{"formula": "Ca5FeO6", "sg": "C2/m", "case": "T/K = 300", "xc": "r²SCAN+U", "grain-interior phonon thermal conductivity parallel to a at 100 nm grain size [W/m-K]": 4.5, "b-axis κph within one 100 nm crystallite [W/m-K]": 3.7, "lattice thermal conductivity κL of an individual 100 nm crystallite along the c axis [W/m-K]": 4.3}
{"formula": "Ca2GeSiN4", "sg": "I-4", "xc": "revTPSS", "remark": "doubtful", "harmonic average of the effective mass of holes over crystal directions [m_0]": 1.022}
{"formula": "alpha-quartz SiO2", "sg": "P3221", "case": "Zr on Si's site next to Zr on Si's site", "xc": "r2SCAN meta-GGA", "pairing energy (energy cost of separating the pair) for Zr_Si^0 + Zr_Si^0 -> (Zr_Si–Zr_Si)^0 [eV]": -0.22, "pairing energy (energy cost of separating the pair) for Zr_Si^- + Zr_Si^0 -> (Zr_Si–Zr_Si)^- [eV]": 0.32}
{"formula": "EuCO2Cl", "sg": "C2/m", "xc": "r2SCAN meta-GGA", "atomic volume [Å³/atom]": 15.5}
{"formula": "RhTiF6", "sg": "P-1", "xc": "r²SCAN+U shifted to the HSE06 gap", "calculated absorption onset energy minus bandgap [eV]": 0.25, "E_onset (direct absorption, α = 10/μm) [eV]": 3.35, "α_dir(589 nm) [per μm]": 0.00, "ideal solar cell efficiency for a 0.5 μm thick absorber with direct absorption only [%]": 6.6}
{"formula": "W2B (ditungsten boride)", "sg": "I4/mcm", "case": "Bi replacing W, 1 in every 16 substituted", "xc": "HSE06 hybrid DFT", "substitution energy [eV]": 5.52}
{"formula": "beta-GeSe2", "sg": "P21/c", "case": "interstitial Ge", "xc": "HSE06 hybrid DFT", "remark": "further charges may be stable", "charge-state transition level (2+/0) referenced to the VBM [eV]": 1.17, "charge-state transition level (2+/0) under the CBM [eV]": 1.34}
{"formula": "Ti2Rh9Cu", "sg": "P4/mmm", "xc": "r2SCAN meta-GGA", "energy width ΔE of the hyperbolic window [eV]": 0.00, "average interband ε₂ between 800 and 2500 nm": 75}
{"formula": "Tl2Cu3(AsF6)F6", "sg": "R-3m", "xc": "r²SCAN+U+rVV10", "magnitude of ms(Cu) with SOC [Bohr magnetons]": 0.54, "total ms (with SOC) [μB per formula unit]": 2.00}
{"formula": "BaLa2Th(BO3)4", "sg": "P-1", "xc": "r2SCAN meta-GGA", "shear modulus G [GPa]": 45, "E [GPa]": 117}
{"formula": "glassy W0.4Pb0.36Te0.24O2.04", "xc": "r²SCAN+rVV10", "remark": "a learned potential made the glass", "minimum thermal conductivity at 300 K (Cahill-Pohl model) [W/m-K]": 0.47, "high-temperature amorphous limit of thermal conductivity (Cahill–Pohl) [W/m-K]": 0.48, "speed of sound (longitudinal) [km s⁻¹]": 2.74, "shear sound velocity [km s⁻¹]": 1.42}
{"formula": "RbGeIO6", "sg": "P312", "xc": "r2SCAN meta-GGA", "remark": "signs depend on the cell's orientation", "electronic contribution to the electro-optic coefficient r22 [pm/V]": 0.47, "electronic contribution to the electro-optic coefficient r41 [pm/V]": 0.00}
{"formula": "Sn5SSe2Te2", "sg": "R3m", "xc": "r2SCAN meta-GGA", "remark": "doubtful: the gap is so narrow that the bands may be inverted", "harmonic average of the effective mass of holes over crystal directions [m_0]": 2.037}
{"formula": "Li(NH3)BH4 (lithium borohydride monoammoniate)", "sg": "Pnma", "xc": "r²SCAN+rVV10", "abs(CQ) for B [MHz]": 0.174, "maximum boron nuclear quadrupole resonance (NQR) frequency [MHz]": 0.092, "EFG Vzz (N) [×10²¹ V/m²]": -7.38, "electric field gradient asymmetry η at the nitrogen nucleus": 0.02, "abs(CQ) for N [MHz]": 3.65, "maximum nitrogen nuclear quadrupole resonance (NQR) frequency [MHz]": 2.75}
{"formula": "Y4NiRh3BiTe3", "sg": "R3m", "case": "temperature: 600, bands: hse06, carriers: holes, doping: 19", "xc": "r²SCAN's bands fitted to HSE06's (with spin-orbit coupling)", "Eg used (HSE06+SOC) [eV]": 0.67}
{"formula": "RbTl3Cr2Cl9", "sg": "P-3m1", "xc": "r²SCAN+U+rVV10", "NN Cr–Cl separation [Å]": 2.34, "NN Rb–Cl separation [Å]": 3.17, "NN Tl–Cl separation [Å]": 3.25}
{"formula": "Na2SrPuF8", "sg": "I-4m2", "xc": "r²SCAN shifted to the HSE06 gap", "E_onset (direct absorption, α = 1/μm) [eV]": 5.98, "calculated absorption onset energy minus bandgap [eV]": 2.06, "E_onset (direct absorption, α = 10/μm) [eV]": 6.29, "α_dir(589 nm) [per μm]": 0.00, "ideal solar cell efficiency for a 0.5 μm thick absorber with direct absorption only [%]": 0.0}
{"formula": "Ta2CrPt9", "sg": "P4/mmm", "xc": "r2SCAN meta-GGA", "shear modulus G [GPa]": 109, "E [GPa]": 287, "Poisson's ratio (μ)": 0.31, "ρ_calc [g/cc]": 19.4, "bulk modulus B [GPa]": 255, "elastic anisotropy (universal index)": 0.30}
{"formula": "Ag2CdSiS4", "sg": "I-42m", "xc": "r2SCAN meta-GGA", "average electronic permittivity εel": 5.90, "orientationally averaged static dielectric constant ε(0)": 9.0, "mean polar phonon frequency [meV]": 31, "average phonon energy [meV]": 25}
{"formula": "C6H4Cl2N2NiS", "sg": "Pmma", "xc": "r²SCAN+rVV10", "averaged Ni self-IFC [N/m]": 141, "averaged C self-IFC [N/m]": 786, "averaged N self-IFC [N/m]": 499, "averaged H self-IFC [N/m]": 230, "averaged S self-IFC [N/m]": 403, "averaged Cl self-IFC [N/m]": 75}
{"formula": "Fm-3m LiF(100) deposited on I4/mmm CaO2(001)", "xc": "r²SCAN+rVV10 with HSE06 band edges", "hole barrier from LiF into CaO2 [eV]": -3.05, "electron barrier from CaO2 into LiF [eV]": 3.69}
{"formula": "Nb5VC6", "sg": "P-3m1", "xc": "PET-OMat-S (machine-learned potential)", "frequency of the lowest Γ-point optical mode (negative values denote imaginary frequencies) [cm^-1]": 91.38}
{"formula": "MgCrO4 (magnesium chromate)", "sg": "I41/amd", "xc": "GGA-PBEsol", "remark": "doubtful: the cell is unstable against strain in DFT", "C11 [GPa]": 177.7, "C12 [GPa]": 72.36, "C13 [GPa]": 76.01, "C33 [GPa]": 168.7, "C44 [GPa]": -68.45}
{"formula": "SrMgNi2In4", "sg": "Amm2", "xc": "r2SCAN meta-GGA", "atomic volume [Å³/atom]": 21.1}
{"formula": "Ni2S", "sg": "Cmc21", "xc": "r2SCAN meta-GGA", "interband ε2 at 0.5 eV": 50, "interband ε2 at 0.75 eV": 32, "interband ε2 at 1 eV": 27, "interband ε2 at 1.25 eV": 21, "interband ε2 at 1.5 eV": 16, "interband ε2 at 2 eV": 17}
{"formula": "MgCu6Zn5", "sg": "Cmmm", "xc": "r2SCAN meta-GGA", "EFG Vzz (Mg) [×10²¹ V/m²]": 0.17, "electric field gradient asymmetry η at the magnesium nucleus": 0.03, "abs(CQ) for Mg [MHz]": 0.835, "maximum magnesium nuclear quadrupole resonance (NQR) frequency [MHz]": 0.250}
{"formula": "half-Heusler MgNiSb", "case": "one magnesium and one antimony atom with their lattice sites swapped, charge: 0", "xc": "r2SCAN meta-GGA", "energy required to interchange two atoms on nearby lattice sites [eV]": 2.07}
{"formula": "ScVWO7", "sg": "P-1", "xc": "r²SCAN+rVV10", "ρ_calc [g/cc]": 5.25, "decomposition energy (negative if stable) [meV per atom]": 29, "crystal binding energy relative to isolated atoms [eV/atom]": 6.56}
{"formula": "Ru8Cu", "sg": "I4/mmm", "xc": "HSE06 hybrid DFT", "E_form [eV/atom]": 0.18}
{"formula": "Cs2H2Te", "sg": "C2/c", "xc": "DFT-LDA", "remark": "doubtful", "harmonic average of the effective mass of holes over crystal directions [m_0]": 2.327}
{"formula": "zinc-blende SiGe", "sg": "F-43m", "case": "vacancy of Ge next to a vacancy of Ge, an ordered alloy", "xc": "HSE06 hybrid DFT", "remark": "v_Ge–v_Ge(-1) can rearrange into a lower defect; v_Ge(0) can rearrange into a lower defect; v_Ge(-1) can rearrange into a lower defect", "pairing energy (energy cost of separating the pair) for Vac_Ge^- + Vac_Ge^0 -> (Vac_Ge–Vac_Ge)^- [eV]": 1.75}
{"formula": "Cu2ZnGeTe4", "sg": "I-42m", "xc": "r²SCAN with spin–orbit coupling", "remark": "The undoped crystal's own electrons and holes change the coefficient by 10 μV/K or more up to 10²⁰ per cm³ at 300 K, up to 10²⁰ at 600 K and up to 10²⁰ at 900 K, and the second set's often at heavier doping and lower temperature too. Those values, of which some even have their sign reversed, hang on the overlap, and on giving electrons and holes the same relaxation time. r2SCAN can close a real gap. HSE06 gives these bands a gap of 0.22 eV", "undoped Seebeck coefficient at 300 K [uV/K]": -5, "undoped Seebeck coefficient at 600 K [uV/K]": -8, "undoped Seebeck coefficient at 900 K [uV/K]": -3}